C12H32Br2CoO10 (space group P-1) was studied in r2SCAN+rVV10, where its maximum sphere-projected spin moment equals 2.55 μB.